Simulation summary

half-Heusler ZrNiSn by r²SCAN -> electron–LO-phonon coupling constant α<sub>e</sub> 0.196, electron-polaron binding energy E<sub>b</sub> 6.2 meV, electron polaron effective mass 0.63 m₀, hole–LO-phonon Fröhlich coupling α<sub>h</sub> 0.240, hole polaron binding energy 7.6 meV, polaron effective mass m<sub>p</sub>* (holes) 1.0 m₀